At the PBEsol level, tetragonal Ga1 Mg1 Zn1 in #107 shows a lowest ω_opt(Γ) (< 0 if imaginary) of 125.6 cm-1.
At the LDA level, tetragonal Al2 As1 Cu1 Se2 in #119 shows a lowest ω_opt(Γ) (< 0 if imaginary) of 61.53 cm-1.